DFT results

C₅N₄ (space group R3c) was studied in HSE06, where its calculated smallest valence-to-conduction band separation at the same k-point equals 7.71 eV.